| Formula | Symmetry | Theory | Remark | ΔE relative to the ZB phase [meV atom⁻¹] |
|---|---|---|---|---|
| wurtzite CdSe | - | r2SCAN | doubtful: it includes the strain energy of another functional's geometry | -0.020 |
| tetragonal BeO | P4<sub>2</sub>/mnm | WC | - | 13.61 |